Au2 Sr1 Zn4 in P4$_2$/mnm, tetragonal / r2SCAN meta-GGA / imaginary part of the interband dielectric function at 0.5 eV: 74 / imaginary part of the interband dielectric function at 0.75 eV: 58 / imaginary part of the interband dielectric function at 1 eV: 38 / imaginary part of the interband dielectric function at 1.25 eV: 26 / imaginary part of the interband dielectric function at 1.5 eV: 24 / imaginary part of the interband dielectric function at 2 eV: 20
Cs1 Fe2 S3 in C2/m, monoclinic, V$_\text{Fe}^{0}$ defect, 24 atoms/cell / DFT (PBEsol) / average outward displacement of the defect's nearest neighbors: -0.036 Å / displacement d$_{max}$ of the most displaced host atom: 0.109 Å
Co1 O5 Rh1 Sr2 in Cmc2$_1$, orthorhombic / r2SCAN+U / zz component of the Co electric-field-gradient tensor in its principal axis system: -10.7 ×10²¹ V/m² / Co quadrupolar asymmetry parameter η$_Q$: 0.69 / unsigned quadrupole coupling constant (QCC) of Co: 109 MHz / highest nuclear quadrupole resonance frequency of cobalt: 22.2 MHz / zz component of the Rh electric-field-gradient tensor in its principal axis system: -5.05 ×10²¹ V/m² / Rh quadrupolar asymmetry parameter η$_Q$: 0.37
CeSc3S6 in P21/m / HSE06 hybrid DFT / calculated band gap: 1.39 eV
TiO$_2$-II, p-type carriers / r2SCAN+SOC / maximum power factor divided by relaxation time at 300 K: 17 ×10¹⁰ W/(m K² s) / maximum power factor divided by relaxation time at 600 K: 45 ×10¹⁰ W/(m K² s) / maximum power factor divided by relaxation time at 900 K: 61 ×10¹⁰ W/(m K² s)
HgGeF3 in P-1 / HSE06 hybrid DFT / calculated band gap: 1.31 eV
(40$\bar{1}$)-oriented Cr2 Ni1 Se4 surface in C2/m, monoclinic, Se-terminated, with Cr, Se and Ni beneath / r2SCAN meta-GGA / electron work function: 5.64 eV
(010)-oriented As1 Sc4 Te4 surface in C2/m, monoclinic, t$_{film}$ = 6.0 Å / DFT (PBEsol) / DOS within ~0.2 eV of E$_F$: 0.475 states/eV per atom
low-temperature triclinic IrTe$_2$ / r2SCAN+rVV10 / D(E$_F$): 0.29 per eV per atom
Ga2 Mg1 Ni2 in P4/mbm, tetragonal / r2SCAN meta-GGA / occupation n_3d per Ni atom: 9.0 / barycentre of the filled part of the Ni 3d band referenced to the Fermi energy: -2.14 eV / occupation n_4s per Ga atom: 1.2 / barycentre of the filled part of the Ga 4s band referenced to the Fermi energy: -7.57 eV / occupation n_4p per Ga atom: 2.7 / barycentre of the filled part of the Ga 4p band referenced to the Fermi energy: -4.19 eV
Al1 Co1 Rh1 Y2 in Imm2, orthorhombic / r2SCAN meta-GGA / shear elastic modulus: 31.1 GPa / Young modulus: 84.0 GPa / Poisson ratio (ν): 0.35 / D$_{calc}$: 6.27 g/cm³ / bulk modulus −V(∂P/∂V): 91.8 GPa / universal elastic anisotropy (A$_U$): 1.3
orthorhombic titanium monosilicide (001)/monoclinic hafnium oxide (10$\bar{1}$) / r2SCAN+rVV10 with HSE06 band edges (remark: this method failed a lab check: a barrier's change between two metals on one substrate) / Schottky barrier to the conduction band: 1.45 eV / Schottky barrier to the valence band: 4.21 eV
Mg2 N3 Ta1 in C2/c, monoclinic / MACE-MPA-0 (machine-learned potential) (remark: without LO-TO splitting) / ω$_{max}$(Γ): 702 cm⁻¹
PbHfS3 in R-3, +1.5% shear strain between [11-20] and [0001] / SevenNet-l3i5 (machine-learned potential) / E$_{strain}$: 0.245 meV/atom / σ$_{shear}$: 0.207 GPa
Ga1 O6 Sc3 in Cmc2$_1$, orthorhombic / HSE06 hybrid DFT / optical dielectric constant: 4.06 / optical index n: 2.01 / linear birefringence: 0.048 / reflectivity below the band gap: 0.113 / electronic polarizability: 13.3 Å³ per formula unit
Ga4 Mg1 Sn3 Sr2 in P$\bar{4}$m2, tetragonal / r2SCAN meta-GGA / hyperbolic bandwidth: 0.05 eV / mean imaginary dielectric constant ε₂ due to interband transitions at wavelengths of 800 to 2500 nm: 33